According to r2SCAN+U and HSE06, CoNiCaF<sub>6</sub> (P4<sub>2</sub>nm) has a high-frequency dielectric constant ε<sub>∞</sub> of 2.25, an ionic dielectric constant of 3.79, a n of 1.50, a birefringence magnitude of 0.030, an optical reflectivity at photon energies below E<sub>g</sub> of 0.040 and an electronic contribution to the polarizability of 8.07 Å³ per formula unit. At the r²SCAN level, La2ZnO4 (C2/m) (remark: has imaginary modes) shows a high-frequency dielectric constant ε<sub>∞</sub> of 3.92, a n of 1.98, a birefringence magnitude of 0.053, an optical reflectivity at photon energies below E<sub>g</sub> of 0.108, an electronic contribution to the polarizability of 13.9 Å³ per formula unit and a highest polar LO phonon frequency of 718 cm⁻¹.